Simulation summary

Q: What does r²SCAN give for rhombohedral Na3 O3 P1 Se1 (R3c, no. 161)?
A: The DOS effective mass md* of the conduction band is 0.39 mₑ, the CB effective density of states at 300 K is 6e+18 per cm³, the energy separation between the two lowest conduction bands is 1.62 eV, the effective mass (holes) is 5.2 mₑ, the mdh* is 15 mₑ and the effective density of states in the valence band at 300 K is 1.5e+21 per cm³.

Task: estimate the r2SCAN+rVV10 result for monoclinic Br17 Nb6 Rb3 S1 (C2/c, no. 15).
Answer: DOS effective mass md* of the conduction band 6.5 mₑ, CB effective density of states at 300 K 4.2e+20 per cm³, energy separation between the two lowest conduction bands 0.00 eV, effective mass (holes) 1.7 mₑ, mdh* 3.1 mₑ and effective density of states in the valence band at 300 K 1.4e+20 per cm³